| Formula | Space group | System | Method | Remark | Result |
|---|---|---|---|---|---|
| Nd3Pd6Sb5 | Pmmn, no. 59 | - | r2SCAN | - | Sb 5p orbital occupancy per atom 3.5; occupied Sb 5p band center relative to the Fermi level -3.44 eV |
| Sr4LaY3Te8 | R-3m, no. 166 | - | r2SCAN+rVV10 | - | avg. Bader charge (Sr) 1.41 e; avg. Bader charge (La) 1.53 e; avg. Bader charge (Y) 1.71 e; avg. Bader charge (Te) -1.54 e |
| NaTiVTe4 | P1, no. 1 | - | r2SCAN+rVV10 | - | ρ 5.26 g/cm^3 |
| Ba0.5Pb0.5Hf0.5Ge0.5O3/SrZrO3 on SrZrO3(001) | - | - | a dielectric-dependent hybrid + SOC | - | valence band offset E_v(Ba0.5Pb0.5Hf0.5Ge0.5O3) − E_v(SrZrO3) 0.712 eV; theoretical band gap of Ba0.5Pb0.5Hf0.5Ge0.5O3 4.713 eV; theoretical band gap of SrZrO3 5.925 eV |
| Cu2HfIn | Fm-3m, no. 225 | - | r2SCAN | - | B_0 136 GPa |
| CdHgZn2S4 | Cm, no. 8 | -0.75% uniaxial strain along [010] | HSE06 | - | theoretical direct gap E_g,dir 2.010 eV |
| Mn2Fe4Al3In3 | I4/mmm, no. 139 | - | PBEsol | doubtful: it relaxed to a cell whose proportions differ from the given one's by over 8% | volume 14.0 Å3/atom |
| MnNi5Sb | P4/mmm, no. 123 | - | r2SCAN | - | CIELAB lightness 84; CIE 1976 a* coordinate -1; b* value 7; C* value in CIELAB color space 7 |
| SrPt5Si3 | Cmcm | - | r2SCAN | - | plasma frequency ω_p 3.30 eV; Fermi-surface rms average of v_F 4.66 ×10⁵ m/s; ρλ 22.8 ×10⁻¹⁶ Ω m²; minimum plasma energy ħω_p 2.56 eV; maximum plasma frequency 3.88 eV; ρλ product along the best axis 17.7 ×10⁻¹⁶ Ω m² |
| Hf2MnFe3 | R-3m | (0001) surface, ending in half a plane of Hf over Mn and, on the other side, ending in half a plane of Hf over 3 Fe | r2SCAN | - | mean E_surf 2.62 J/m^2; mean tensile surface stress τ (in-plane average) 1.5 N/m |
| CuGa3P2Te2 | P-4m2 | - | PBEsol | without LO-TO splitting | top zone-centre optical mode 340 cm^-1 |
| marcasite-type OsP2 | Pnnm | - | r2SCAN | - | mean Bader basin volume V_Bader of Os 15.5 Å3; mean Bader basin volume V_Bader of P 14.4 Å3 |
| Ta2AsS10 | P21212 | - | HSE06 with spin-orbit coupling where it matters, averaged at 300 K | - | average hole effective mass (HSE06) 3.07 m₀ |
| YMgPd4Sn2 | R-3m, no. 166 | - | r2SCAN | metallic, and in good metals electrons carry most of the heat | Pugh's ratio B/G 3.26; longitudinal speed of sound 4.25 km s⁻¹; transverse speed of sound 1.98 km s⁻¹; average speed of sound 2.23 km s⁻¹; Debye temp. 253 K; κ_min 0.66 W m-1 K-1 |
| Ti2Pd2AlSb | I-42d, no. 122 | - | r2SCAN | - | n-type DOS effective mass 1.4 m₀; effective density of states in the conduction band at 300 K 4.2e+19 cm^-3; splitting between the lowest and second-lowest conduction bands 0.00 eV; hole effective mass 2.0 m₀; hole density-of-states effective mass 8.2 m₀; effective density of states in the valence band at 300 K 5.9e+20 cm^-3 |
| RbZnSn3 | Cmcm, no. 63 | - | Eliashberg theory (on r2SCAN's linear response, with PBEsol's spin-orbit correction) | - | Sommerfeld coefficient γ (r2SCAN, SOC-corrected where applicable) 5.02 mJ/(mol K²); anisotropic Eliashberg T_c (r2SCAN, with any spin-orbit correction) 0.5 K; electron-phonon coupling strength 0.47; isotropic Migdal–Eliashberg critical temperature 0.5 K; r2SCAN London penetration depth λ_L in the clean limit, including any SOC correction 48 nm; ξ_0 (clean limit, r2SCAN + any SOC correction) 1963 nm |